LDA run on Al4BiPSb2 [#160] (remark: doubtful: it includes the strain energy of another functional's geometry) finished: enthalpy of formation = -0.12 eV atom⁻¹
r²SCAN run on Bi15ScZr8O40 [P1] finished: minimum directional electron effective mass = 0.53 m_e, electron effective mass in the heaviest direction = 0.66 m_e, interband spacing to the next-higher band at the electron band edge = 0.47 eV, minimum energy separation to the next conduction band for states near the CBM = 0.08 eV, energy of the lowest opposite-spin conduction state above the conduction band minimum = 0.00 eV, smallest principal effective mass of holes = 0.78 m_e
r2SCAN+rVV10 run on Sc5SnTe5 [#12] finished: average QTAIM charge of Sc = 1.60 e, average QTAIM charge of Sn = -1.73 e, average QTAIM charge of Te = -1.25 e
rVV10 run on Hf2SSeTe2 [#6] finished: D(E) averaged from about 0.2 eV below to about 0.2 eV above E_F = 0.173 states/eV per atom, Hill-averaged shear modulus G_H = 19.91 GPa, Hill-averaged Young's modulus = 49.39 GPa, VRH Poisson's ratio = 0.240
r2SCAN, quasi-harmonic to first order run on C3SiV6 [#11] finished: mean linear thermal expansion coefficient at room temperature from r2SCAN = 6.0 ×10⁻⁶ K⁻¹, mean linear CTE (300–1000 K, r2SCAN) = 7.3 ×10⁻⁶ K⁻¹, average Grüneisen parameter at room temperature (r2SCAN) = 1.44, r2SCAN thermal pressure coefficient at room temperature = 4.24 MPa/K
r²SCAN run on Ga2NiTb [#63] finished: intensity reflection coefficient at 450 nm = 46 %, intensity reflection coefficient at 550 nm = 51 %, intensity reflection coefficient at 633 nm = 61 %, intensity reflection coefficient at 650 nm = 62 %
r²SCAN run on AlAu8Sn2 [#12] finished: plasma frequency = 6.05 eV, rms Fermi velocity ⟨v_F²⟩^(1/2) = 8.93 ×10⁵ m/s, ρ_0 × λ = 12.6 ×10⁻¹⁶ Ω m², ħω_p,min = 5.29 eV, maximum plasma energy ħω_p = 6.65 eV, ρλ along the most favorable axis = 10.8 ×10⁻¹⁶ Ω m²
r²SCAN run on NiZn on top of GaAs(100) finished: interface energy per unit area = 0.95 J m⁻²
r²SCAN run on Mg2Pd4ScY [#166] finished: ρλ along the worst axis = 10.8 ×10⁻¹⁶ Ω m²
r2SCAN+rVV10 with HSE06 band edges run on CdTe2Zn [#115], zinc vacancy, at the chemical potential limit most favorable to the defect finished: E_form (E_F at midgap) = 0.65 eV
r2SCAN+rVV10 run on S6Sr3U [#167], 300 K finished: κ_L = 1.6 W/mK, isotopically pure lattice thermal conductivity = 1.7 W/mK, κ_ph with boundary scattering for 100 nm grains = 1.3 W/mK, lattice thermal diffusivity = 1.1 mm²/s, constant-volume heat capacity = 1.44 MJ/(m³ K), heat-capacity-weighted anharmonic linewidth (% of frequency) = 2.4
r²SCAN run on thortveitite-type ytterbium disilicate, 600 K finished: grain-interior phonon thermal conductivity parallel to a at 100 nm grain size = 3.6 W/mK, lattice thermal conductivity along the b axis within a single 100 nm grain = 2.1 W/mK, lattice thermal conductivity along the c axis within a single 100 nm grain = 2.7 W/mK
r²SCAN run on Al2As3Ga [#9] finished: vibrational Helmholtz free energy at 50 K = 41 meV per atom, vibrational Helmholtz free energy at 100 K = 38 meV per atom, vibrational Helmholtz free energy at 200 K = 23 meV per atom, vibrational Helmholtz free energy at 298 K = -2 meV per atom, vibrational Helmholtz free energy at 600 K = -120 meV per atom, vibrational Helmholtz free energy at 1000 K = -334 meV per atom
GGA-PBEsol run on Ga2Se4Te [#87] finished: m_e* = 0.20 m_e
r2SCAN+rVV10 shifted to the HSE06 gap run on CsPS4Sr [#11] finished: refractive index (589 nm, 52° from c) = 2.07, refractive index n_b at 589 nm = 2.11, refractive index for 589 nm light polarised at an angle of 31° to the a-axis = 2.13
SG4 run on In3SbTe2 (IST) [#71], under an applied pressure of 0.5 GPa finished: D(E) averaged from about 0.2 eV below to about 0.2 eV above E_F = 0.283 states/eV per atom
r2SCAN+rVV10 shifted to the HSE06 gap run on C14H17ClN2O3 [#2] finished: n(0) = 1.82, optical dielectric constant = 3.32, RI at 589 nm = 1.95, optical anisotropy Δn in the long-wavelength limit = 0.550, refractive-index anisotropy at 589 nm = 0.796, photon energy hν at the 1 per micron onset of direct absorption = 2.84 eV
r²SCAN run on Rh3V13 [#38] finished: C44 = 102 GPa, C55 = 66.2 GPa, C66 = 72.1 GPa
r2SCAN+rVV10 run on Ir(111) on YF3(111) (β-YF3 structure) finished: equilibrium interface separation d_eq = 2.09 Å
r2SCAN+rVV10 run on C19H16O3 [#2] finished: energy above hull (E_hull) = 189 meV per atom, atomisation energy per atom = 5.21 eV atom⁻¹, crystal density = 1.43 g cm⁻³
r²SCAN run on AuGeSc2 [#11] (remark: metallic, and in good metals electrons carry most of the heat) finished: Pugh's ratio B/G = 2.16, longitudinal speed of sound = 4.66 km/s, S-wave velocity V_S = 2.49 km/s, average acoustic velocity = 2.79 km/s, Debye temperature = 306 K, minimum lattice contribution to the thermal conductivity = 0.73 W/mK
r²SCAN run on Al8GeSc3(113) surface [#47] finished: surface energy per unit area = 1.13 J m⁻²
r2SCAN with HSE06 band edges run on AlCu2InS4 [#121], sulfur vacancy, at the chemical potential limit most favorable to the defect (remark: further charges may be stable) finished: E_form (E_F at midgap) = 1.73 eV
r²SCAN run on CrPd14Au [P4/mmm] finished: 3d orbital population per Cr atom (occupied states) = 4.7, normalized first moment of the occupied Cr 3d projected density of states about E_F = -1.96 eV, 4d orbital population per Pd atom (occupied states) = 9.3, normalized first moment of the occupied Pd 4d projected density of states about E_F = -2.54 eV, 5d orbital population per Au atom (occupied states) = 9.7, normalized first moment of the occupied Au 5d projected density of states about E_F = -4.22 eV
r2SCAN+rVV10 run on Sr3SiO5(110) [P4/ncc]/HfO2(210) [Pca2_1] finished: work of separation = 1.53 J m⁻², closest atomic contact across the interface = 1.97 Å, potential step due to the interface dipole = -2.35 eV
r²SCAN run on Cd5STe4 [#82] finished: shear modulus G = 15 GPa, tensile modulus = 40 GPa
r²SCAN run on AgAuPt2Sc4 [#166] finished: interband ε_2 at 0.5 eV = 93, interband ε_2 at 0.75 eV = 35, interband ε_2 at 1 eV = 16, interband ε_2 at 1.25 eV = 9.2, interband ε_2 at 1.5 eV = 6.6, interband ε_2 at 2 eV = 5.4
r2SCAN+rVV10 run on C13H11BF2N2O [#2] finished: enthalpy of formation = -0.36 eV atom⁻¹
GGA-PBEsol run on InGaNSb [Pmmm] finished: enthalpy of formation = 0.87 eV atom⁻¹
LDA (VWN) run on Nb7W [#139] finished: calculated band gap E_g = 0.00 eV
r²SCAN run on PSSe3Y [#2] finished: r2SCAN band gap before spin-orbit correction = 1.60 eV
r²SCAN run on U4Os7Ge6 [Im-3m] finished: calculated band gap E_g = 0.00 eV